Q: What does r²SCAN give for hexagonal YRhSn in P-62m, no. 189?
A: The ΔHf is -0.95 eV/atom.

As measured, Re7B3 (P63mc) has a band gap of 0 eV (a metal, no gap).
Q: What does r²SCAN give for hexagonal Re7B3 in P6_3mc, no. 186?
A: The computed band gap is 0.00 eV.

Experiment gives SiC (3C, F-43m) at ambient pressure a hole mass of 0.45 m_e.
Q: What does GFN1-xTB (tight binding) give for 3C-SiC (at 5 GPa)?
A: The directionally averaged hole effective mass (harmonic mean) is 0.728 m0.

Task: estimate the r²SCAN result for trigonal EuMg2FeH8 in P-3m1, no. 164.
Answer: ΔHf -0.43 eV/atom

Task: estimate the r²SCAN result for In4GaAlN6 in Cm (-2.4% uniaxial strain along [100]).
Answer: computed smallest valence-to-conduction band gap at the same k-point 0.940 eV

Task: estimate the r²SCAN result for C15 ZrV2 in Fd-3m (on the lattice of ZrMo2).
Answer: minimum optical phonon frequency ω_min at the Γ point (imaginary modes negative) -143.0 cm-1

Q: What does r2SCAN+rVV10 give for tetragonal Tl2CdSnTe4 in I-42m, no. 121?
A: The lowest optic-mode frequency ω_opt,min is 25 cm-1, the maximum zone-center phonon frequency with LO-TO splitting is 194 cm-1 and the Tl vibrational wavenumber (in phase with its own images) is 38 cm-1.

Experiment gives KAuO2 (Pmmm) a density of 7.06 g/cm³ (X-ray powder diffraction).
Q: What does r²SCAN give for orthorhombic KAuO2 in Cmcm, no. 63?
A: The D_calc is 5.84 g/cm3, the energy relative to competing phases is 6 meV atom⁻¹ and the atomisation energy per atom is 3.39 eV/atom.

Task: estimate the HSE06@PBE result for luzonite-type InGa3P4.
Answer: computed band gap 2.02 eV

Q: What does mBJ give for tetragonal AgCuGa2Se4 in I-4, no. 82 (at 6 GPa)?
A: The computed band gap is 1.35 eV.

Experimentally, CsCl (Pm-3m) has a band gap of 8.1 eV.
Q: What does WC give for β-CsCl?
A: The computed smallest valence-to-conduction band gap at the same k-point is 5.080 eV.

Task: estimate the GGA-PBE result for ZnSe in Fm-3m (remark: doubtful).
Answer: average DOS within approximately ±0.2 eV of the Fermi level 0.273 states/eV per atom